DFT results

PET-OMat-S (machine-learned potential) predicts that MnFeF4 in Cmmm has a conventional cell volume of 159.4 Å³ and a number of formula units Z of 2.

r²SCAN+D4 gives ordered Zn0.25Mg0.75Se0.25Te0.5S0.25 in Pm, No. 6 a cell volume V of 218.8 Å³, a number of atoms in the cell of 8 and a volume per atom of 27.35 Å³.

MACE-MPA-0 (machine-learned potential) gives CuAu-I ordered In0.5Ga0.5As in P-4m2, No. 115 a unit cell volume of 107.1 Å³ and a number of atoms in the cell of 4.

PET-OMAD-S (machine-learned potential) gives monoclinic AlNbO4 a unit cell volume of 282.5 Å³ and a number of formula units Z of 4.

r2SCAN meta-GGA gives NbV2As3 in P-6m2, No. 187 a unit-cell volume (6 atoms) of 101.8 Å³.

DFT (PBEsol) gives Pd3Ni3GeSi2 in Pm, No. 6 a volume of the unit cell of 114.6 Å³ and a number of atoms in the cell of 9.

DFT (PBEsol) gives UV2 in P6/mmm a cell volume of 47.23 Å³, a number of atoms in the cell of 3 and a volume per atom of 15.74 Å³.

DFT (PBEsol) gives Be2Ge2P3Bi in C2, No. 5 a unit-cell volume (16 atoms) of 310.4 Å³ and a volume per atom of 19.40 Å³.

r2SCAN meta-GGA predicts that WSiGe in P3212, No. 153 has a volume of the conventional unit cell of 127.6 Å³ and a number of formula units Z of 3.

r2SCAN meta-GGA predicts that SrNb2O5 in Amm2, No. 38 has a unit cell volume (96 atoms) of 1305 Å³.

r2SCAN meta-GGA predicts that Sr3PdBi2 in Pnma has a unit cell volume of 807.8 Å³ and a number of formula units Z of 4.

r²SCAN+rVV10 gives CaHg2 in P6/mmm, No. 191 a unit cell volume (Z = 1) of 73.62 Å³ and a volume per atom of 24.54 Å³.

MACE-MPA-0 (machine-learned potential) predicts that CoCr2Te4 in C2/m has a unit cell volume (14 atoms) of 316.6 Å³.

PET-OMat-S (machine-learned potential) gives MnCo2O4 in I41/amd, No. 141 a unit cell volume (28 atoms) of 282.5 Å³.

PBE+D3(BJ) gives In2SSe2 in P3m1, No. 156 a unit cell volume of 122.5 Å³ and a number of formula units Z of 1.

vdW-DF-C09 gives CdRhBr6 in R-3, No. 148 a unit-cell volume (hexagonal axes) of 597.8 Å³ and a number of atoms in the cell of 24.